DFT results

1. β-Al0.75Ga1.25O3/β-Al0.75In0.25GaO3 on β-Al0.75Ga1.25O3(−201): a dielectric-dependent hybrid + spin-orbit coupling (remark: this method failed a lab check: barrier for holes) ΔEv (β-Al0.75Ga1.25O3 relative to β-Al0.75In0.25GaO3) -0.225 eV